Calculated properties

Formula  Symmetry  System  Method  Result
TaVMoRu  P4mm  +0.5% biaxial strain parallel to (100)  r2SCAN  unit-cell edge length c 6.258 Å; density 11.75 g/cm3; mean nearest-neighbour distance 2.668 Å; shortest center-to-vertex distance in the V coordination polyhedron 2.630 Å; maximum distance from V to its first-shell neighbors 2.702 Å; (100) out-of-plane strain -0.313 %
NiFe2(PO4)2  P2_1/c  -  r²SCAN+U  formation energy relative to the convex hull 0.0 meV/atom; density 4.04 g/cm3
La2Co5Si4  Fmmm  -  r2SCAN  lanthanum 5d density of states at the Fermi energy per eV per lanthanum atom 0.59; lanthanum 4f density of states at the Fermi energy per eV per lanthanum atom 0.075; cobalt 3d density of states at the Fermi energy per eV per cobalt atom 0.45; silicon 3p density of states at the Fermi energy per eV per silicon atom 0.27
Lu2MgS4  Fd-3m  -  GW (G0W0 from r²SCAN)  calculated energy gap 3.69 eV